DFT results

Formula	Symmetry	Method	Calculated single-spin-channel band gap [eV]
Am1 Mn1 S3	Pnma	hybrid DFT (HSE06)	1.59
Rb2AgCl2F2	I4/mmm	hybrid DFT (HSE06)	5.36